First-principles data

With DFT-r2SCAN, we obtain for Ga2BiSb2 in R3m a cell volume (hexagonal axes, 60 atoms) of 1857 Å³. With DFT-PBEsol, we obtain for Ga3Al2N4Sb in Cm a unit cell volume (Z = 2) of 265.7 Å³. Calculations on Ca2Ge in Pnma with r²SCAN+D4 yield a cell volume of 330.7 Å³, a number of atoms in the cell of 12 and a volume per atom of 27.56 Å³. Calculations on KBa3(CN2)(N3)F4 in Cmme with r²SCAN+rVV10 yield a cell volume of 987.3 Å³ and a number of atoms in the cell of 56. Calculations on Zn2SSe in P3m1 with DFT-PBE yield a volume of the conventional unit cell (4 atoms) of 87.29 Å³. With rigid-ion Morse (force field), we obtain for MnNiTi2O6 in R3 a cell volume (hexagonal axes, 30 atoms) of 314.1 Å³. With r²SCAN+rVV10, we obtain for alpha-PbSnF4 in P4/nmm a unit cell volume (Z = 2) of 187.4 Å³ and a volume per atom of 15.62 Å³. Calculations on CoCrVO5 in C2/c with DFT-HSE06 yield a cell volume V of 377.3 Å³ and a number of formula units Z of 4. Calculations on AgCu2Se2 in P21/c with r²SCAN+rVV10 yield a unit cell volume of 185.8 Å³ and a number of atoms in the cell of 10. Calculations on Rh3IrAl4 in P4/mmm with LAK yield a cell volume of 108.6 Å³, a number of formula units Z of 1 and a volume per atom of 13.57 Å³. Calculations on K4ZnF6 in R-3c with DFT-r2SCAN yield a unit cell volume (hexagonal axes, Z = 6) of 1086 Å³ and a volume per atom of 16.45 Å³. Calculations on Ca2SiO4 in C2/c with DFT-r2SCAN yield a unit cell volume (Z = 4) of 377.6 Å³. Calculations on RbLiZnSe2 in I-4m2 with MACE-MPA-0 (machine-learned potential) yield a unit cell volume (Z = 2) of 255.9 Å³. Calculations on CsNiS2 in R-3m with DFT-HSE06 yield a unit cell volume (hexagonal axes) of 267.8 Å³ and a number of formula units Z of 3. Calculations on Sc5Te4Se in C2/m with DFT-r2SCAN yield a unit cell volume of 490.2 Å³, a number of atoms in the cell of 20 and a volume per atom of 24.51 Å³. Calculations on GeSi4C5 in I-4 with GFN1-xTB (tight binding) yield a volume of the conventional unit cell of 229.2 Å³, a number of formula units Z of 2 and a volume per atom of 11.46 Å³. Calculations on GaAlBP3 in C2221 with PET-MAD-S 1.6 (machine-learned potential) yield a unit cell volume of 409.1 Å³, a number of atoms in the cell of 24 and a volume per atom of 17.04 Å³. Calculations on PbMnF6 in Fm-3m with DFT-r2SCAN yield a volume of the conventional unit cell of 606.4 Å³ and a number of formula units Z of 4. Calculations on Na2ZnHfSeS3 in Cm with PET-OMAD-S (machine-learned potential) yield a cell volume V of 407.6 Å³, a number of formula units Z of 2 and a volume per atom of 25.48 Å³. With r²SCANh, we obtain for ZnPb2HgS4 in P-42m a cell volume V of 226.9 Å³, a number of atoms in the cell of 8 and a volume per atom of 28.36 Å³. With EAM (force field), we obtain for FeCoPt2 in Pmmm a conventional cell volume of 51.38 Å³ and a number of formula units Z of 1. With DFT-r2SCAN, we obtain for GaTaO4 in I41/a a volume of the conventional unit cell (Z = 4) of 239.0 Å³. With r²SCAN+rVV10, we obtain for In2BiP in I-42d a cell volume of 496.0 Å³ and a number of formula units Z of 4. With PET-OMAD-S+D3(BJ) (machine-learned potential), we obtain for InGa2As3 in P3m1 a unit cell volume (6 atoms) of 142.7 Å³. With SevenNet-0 (machine-learned potential), we obtain for InGa2AlO6 in R3 a volume of the unit cell (hexagonal axes) of 312.1 Å³ and a number of formula units Z of 3. With DFT-r2SCAN, we obtain for Y2MnRu5B2 in P4/mbm a volume of the conventional unit cell of 280.2 Å³ and a number of formula units Z of 2. With DFT-r2SCAN, we obtain for AlN in Fm-3m a unit cell volume (8 atoms) of 65.64 Å³. With DFT-r2SCAN, we obtain for Ni2NbSi in Cmcm a unit cell volume of 203.0 Å³, a number of atoms in the cell of 16 and a volume per atom of 12.69 Å³. With r²SCAN+D4, we obtain for SrCa3As2 in Immm a volume of the unit cell of 340.7 Å³, a number of formula units Z of 2 and a volume per atom of 28.39 Å³. With DFT-r2SCAN, we obtain for Pt8Pd3Au in C2/m a unit-cell volume of 368.3 Å³ and a number of formula units Z of 2. Calculations on Ta2Mo4RuIr in Pmmm with DFT (LDA) yield a unit cell volume of 122.6 Å³ and a number of atoms in the cell of 8. Calculations on LiInO2 in R-3m with DFT (LDA) yield a unit-cell volume (hexagonal axes, 12 atoms) of 125.9 Å³.